| Crystal | Symmetry | Method | Result |
|---|---|---|---|
| CaLaMg2Ni | P4/mmm | r2SCAN meta-GGA | EFG tensor eigenvalue Vzz for Ni 15.3 ×10²¹ V/m²; ηQ(Ni) 0.00; abs(CQ) for Ni 59.8 MHz; highest Ni NQR frequency 29.9 MHz |
| Sr4CaPd2 | Ima2 | r2SCAN meta-GGA | EFG tensor eigenvalue Vzz for Ca 1.68 ×10²¹ V/m²; ηQ(Ca) 0.03; abs(CQ) for Ca 1.66 MHz; highest Ca NQR frequency 0.355 MHz |
| BaCa2MgPt | P4/mmm | r2SCAN meta-GGA | EFG tensor eigenvalue Vzz for Mg -3.40 ×10²¹ V/m²; ηQ(Mg) 0.00 |
| Rb2KBP2 | C2/c | r2SCAN+rVV10 | EFG tensor eigenvalue Vzz for P -2.12 ×10²¹ V/m²; ηQ(P) 0.27 |
| BSeF | R3m | r2SCAN+rVV10 | EFG tensor eigenvalue Vzz for B -0.61 ×10²¹ V/m²; ηQ(B) 0.00; abs(CQ) for B 0.601 MHz; highest B NQR frequency 0.300 MHz; EFG tensor eigenvalue Vzz for Se -26.1 ×10²¹ V/m²; ηQ(Se) 0.00 |
| MnNi5 | P-62m | r2SCAN meta-GGA | EFG tensor eigenvalue Vzz for Mn 0.57 ×10²¹ V/m²; ηQ(Mn) 0.00; abs(CQ) for Mn 4.55 MHz; highest Mn NQR frequency 1.37 MHz |
| CuNi2Ge4O12 | P-1 | r2SCAN+U | EFG tensor eigenvalue Vzz for Cu -13.2 ×10²¹ V/m²; ηQ(Cu) 0.08; abs(CQ) for Cu 70.3 MHz; highest Cu NQR frequency 35.2 MHz; EFG tensor eigenvalue Vzz for Ni 0.94 ×10²¹ V/m²; ηQ(Ni) 0.88 |
| SrLaCoMnO6 | Cm | r2SCAN+U | EFG tensor eigenvalue Vzz for Mn 2.04 ×10²¹ V/m²; ηQ(Mn) 0.06; abs(CQ) for Mn 16.3 MHz; highest Mn NQR frequency 4.89 MHz |
| AgCrSe2 | R-3m | r2SCAN meta-GGA | EFG tensor eigenvalue Vzz for Ag -1.55 ×10²¹ V/m²; ηQ(Ag) 0.00; EFG tensor eigenvalue Vzz for Cr 0.63 ×10²¹ V/m²; ηQ(Cr) 0.00; abs(CQ) for Cr 2.30 MHz; highest Cr NQR frequency 1.15 MHz |
| CsMnCr(CN)6 | F-43m | r2SCAN meta-GGA | EFG tensor eigenvalue Vzz for Cs 0.00 ×10²¹ V/m²; EFG tensor eigenvalue Vzz for Mn 0.00 ×10²¹ V/m²; EFG tensor eigenvalue Vzz for Cr 0.00 ×10²¹ V/m²; EFG tensor eigenvalue Vzz for C -6.22 ×10²¹ V/m²; ηQ(C) 0.04; EFG tensor eigenvalue Vzz for N -7.12 ×10²¹ V/m² |
| NaTlCa2Cl6 | R3 | r2SCAN+rVV10 | EFG tensor eigenvalue Vzz for Na 0.20 ×10²¹ V/m²; ηQ(Na) 0.00; abs(CQ) for Na 0.507 MHz; highest Na NQR frequency 0.254 MHz; EFG tensor eigenvalue Vzz for Tl 8.60 ×10²¹ V/m²; ηQ(Tl) 0.00 |
| K2NHS2O6 | C2/c | r2SCAN meta-GGA | EFG tensor eigenvalue Vzz for S 4.87 ×10²¹ V/m²; ηQ(S) 0.18; abs(CQ) for S 8.18 MHz; highest S NQR frequency 4.11 MHz |